First-principles data

Task: estimate the r2SCAN+rVV10 result for AgFeSe2 (silver iron selenide) in Pmc21, no. 26.
Answer: electron density-of-states effective mass 6.24 m_0, electron effective mass in the lightest direction 1.41 m_0, largest principal value of the conduction-band effective mass tensor 15.84 m_0, energy separation to the next conduction band at the CBM 0.00 eV, density of states effective mass of holes m_dh 0.98 m_0 and minimum eigenvalue of the hole effective-mass tensor 0.59 m_0

Task: estimate the r2SCAN result for the point defect Ta_W in WTiSiGe in Pmm2, no. 25 (1 in 8).
Answer: DOS within ~0.4 eV of E_F 0.424 states/eV per atom